Simulation summary

| formula | symmetry | system | method | result | measured |
|---|---|---|---|---|---|
| In2AlP3 | I-4m2 | - | PBEsol | lowest optical phonon at the zone centre (negative if imaginary) 63.29 cm⁻¹; mean linear thermal expansion coefficient at 300 K 3.944 10⁻⁶/K; mean Grüneisen parameter at 300 K 0.557; heat capacity at constant pressure at 300 K 132.30 J/(mol K); entropy at 298.15 K 171.48 J/(mol K) | - |
| cubic cadmium(II) sulfide (CdS) | F-43m | - | PBEsol | mean Grüneisen parameter at 300 K 0.450; heat capacity at constant pressure at 300 K 46.32 J/(mol K); entropy at 298.15 K 72.48 J/(mol K) | CdS (P63mc): Grüneisen parameter = 0.61 (298 K), heat capacity = 48.68 J/(mol K) (298.15 K), standard entropy = 74 J/(mol K) (298 K) |
| ZnIn2S4 | Imma | element: Zn | PET-MAD, harmonic (on a structure that the potential relaxed and DFT didn't) | ratio of the lowest phonon gap's upper edge to its lower (1 if there is no gap) by a learned potential 1.05; zero-point energy by a learned potential 35.1 meV per atom; vibrational entropy at 298 K by a learned potential 228.2 J/(mol K); harmonic heat capacity at 298 K by a learned potential 160.3 J/(mol K); mean frequency of Zn's vibrations by a learned potential 108 cm⁻¹ | - |
| Mg2B3H13 | Cc | - | a learned potential, harmonic, at constant volume, on a structure that the potential relaxed and DFT didn't | harmonic heat capacity at 298 K by a learned potential 184 J/(mol K) | - |
| Li2TiWO6 | R3 | - | a learned potential, harmonic, on a structure that the potential relaxed and DFT didn't | ratio of the lowest phonon gap's upper edge to its lower (1 if there is no gap) by a learned potential 1.11; zero-point energy by a learned potential 73.9 meV per atom; vibrational entropy at 298 K by a learned potential 165 J/(mol K) | - |
| antifluorite Rh2As | - | - | r2SCAN, harmonic, at constant volume | harmonic heat capacity at 298 K by r2SCAN 69.6 J/(mol K) | - |
| CdZnSe2 | P3m1 | - | PBEsol | entropy at 298.15 K 161.00 J/(mol K) | - |
| lithium fluoroborate (LiBF4) | Cmcm | - | a learned potential, harmonic, at constant volume, on a structure that the potential relaxed and DFT didn't | harmonic heat capacity at 298 K by a learned potential 102.6 J/(mol K) | - |
| YCu3Zn2 | P6/mmm | element: Y | PET-MAD, harmonic, at constant volume, on a structure that the potential relaxed and DFT didn't | harmonic heat capacity at 298 K by a learned potential 142.8 J/(mol K) | - |
| caesium telluride (Cs2Te) | Fm-3m | - | PBEsol, harmonic | ratio of the lowest phonon gap's upper edge to its lower (1 if there is no gap) by PBEsol 1; zero-point energy by PBEsol 9.9 meV per atom; vibrational entropy at 298 K by PBEsol 182.1 J/(mol K); harmonic heat capacity at 298 K by PBEsol 74.4 J/(mol K) | - |
| ordered Mg0.5Zn0.5S0.5Se0.5 | P3m1 | - | PET-OMAD-S (machine-learned potential) | lowest optical phonon at the zone centre (negative if imaginary) 55.60 cm⁻¹; mean linear thermal expansion coefficient at 300 K 6.782 10⁻⁶/K; thermal expansion coefficient across the c axis at 300 K 8.160 10⁻⁶/K; thermal expansion coefficient along the c axis at 300 K 4.026 10⁻⁶/K; mean Grüneisen parameter at 300 K 0.693; heat capacity at constant pressure at 300 K 45.86 J/(mol K) | - |
| CsTlO2 | R-3m | - | PBEsol, quasi-harmonic to first order, at constant pressure, with the electrons' part, if any | heat capacity at constant pressure at 300 K by PBEsol 94.4 J/(mol K) | - |
| BeCN2 | Cm | - | r2SCAN+rVV10, quasi-harmonic to first order, at constant pressure | heat capacity at constant pressure at 300 K by r2SCAN 57.2 J/(mol K) | - |
| dicalcium silicide (Ca2Si) | Fm-3m | - | PBE | lowest optical phonon at the zone centre (negative if imaginary) 188.5 cm⁻¹; mean linear thermal expansion coefficient at 300 K 14.30 10⁻⁶/K; mean Grüneisen parameter at 300 K 1.248; heat capacity at constant pressure at 300 K 71.67 J/(mol K); entropy at 298.15 K 97.11 J/(mol K) | - |
| LaNi3 | R-3m | double counting: fixed, kelvin: 600 | PBEsol+DMFT at 600 K with a fixed double counting | magnetic ions' share of the states at the poorer edge of the gap by DMFT, taken as 0 if there is no gap or a wide band sets it 0.0 %; electronic heat capacity coefficient by DMFT 17.6 mJ/(mol K²) | - |
| WAs2 | C2/m | - | PET-OMAD-S (machine-learned potential) | lowest optical phonon at the zone centre (negative if imaginary) 114.7 cm⁻¹; mean linear thermal expansion coefficient at 300 K 7.267 10⁻⁶/K; mean Grüneisen parameter at 300 K 1.369; heat capacity at constant pressure at 300 K 70.92 J/(mol K); entropy at 298.15 K 95.58 J/(mol K) | - |
| Ta2NbB6 | R-3m | - | PBEsol | mean linear thermal expansion coefficient at 300 K 5.891 10⁻⁶/K; mean Grüneisen parameter at 300 K 1.830; heat capacity at constant pressure at 300 K 150.03 J/(mol K); entropy at 298.15 K 134.01 J/(mol K) | - |
| bcc niobium metal (Nb) | - | - | PBEsol | mean linear thermal expansion coefficient at 300 K 7.152 10⁻⁶/K; mean Grüneisen parameter at 300 K 1.665; heat capacity at constant pressure at 300 K 25.06 J/(mol K); entropy at 298.15 K 35.57 J/(mol K) | linear thermal expansion coefficient = 7.31 10⁻⁶/K (293 K), Grüneisen parameter = 1.7, heat capacity = 24.8 J/(mol K) (293 K), standard entropy = 36.4 J/(mol K) (bcc, 298.15 K) |
| KBaI3 | R3c | - | self-consistent phonons (a learned potential corrected by PBEsol, on DFT's structure as the potential relaxed it when warm) | temperature from which it is stable by SCPH in a potential corrected to PBEsol 0.0 K; static frequency of the softest mode that doubles the cell at 300 K by SCPH in a potential corrected to PBEsol 13 cm⁻¹; static frequency of the lowest optical mode at Γ at 300 K by SCPH in a potential corrected to PBEsol 26 cm⁻¹; lowest static frequency in the superlattice at 300 K by SCPH in a potential corrected to PBEsol 10 cm⁻¹; vibrational entropy at 300 K by SCPH in a potential corrected to PBEsol 290.0 J/(mol K); vibrational free energy at 300 K by SCPH in a potential corrected to PBEsol -102.1 meV per atom | - |
| TlCaI3 | R3c | - | a learned potential, harmonic, at constant volume, on a structure that the potential relaxed and DFT didn't | harmonic heat capacity at 298 K by a learned potential 122.5 J/(mol K) | - |
| PbGeBr2Cl2 | P1 | - | a learned potential, harmonic, on a structure that the potential relaxed and DFT didn't | ratio of the lowest phonon gap's upper edge to its lower (1 if there is no gap) by a learned potential 1.06; zero-point energy by a learned potential 20.4 meV per atom; vibrational entropy at 298 K by a learned potential 275.4 J/(mol K) | - |
| Ga3P2Sb | I-4m2 | - | PBEsol | lowest optical phonon at the zone centre (negative if imaginary) 60.32 cm⁻¹; mean linear thermal expansion coefficient at 300 K 5.820 10⁻⁶/K; mean Grüneisen parameter at 300 K 0.741; heat capacity at constant pressure at 300 K 136.38 J/(mol K); entropy at 298.15 K 184.08 J/(mol K) | - |
| RuRh3As12 | R-3 | - | a learned potential, quasi-harmonic to first order, at constant pressure, on a structure that the potential relaxed and DFT didn't | heat capacity at constant pressure at 300 K by a learned potential 368 J/(mol K) | - |
| Li2NiH6 | Fm-3m | - | r2SCAN, harmonic | ratio of the lowest phonon gap's upper edge to its lower (1 if there is no gap) by r2SCAN 1.06; zero-point energy by r2SCAN 153.3 meV per atom; vibrational entropy at 298 K by r2SCAN 106.2 J/(mol K); harmonic heat capacity at 298 K by r2SCAN 111.6 J/(mol K) | - |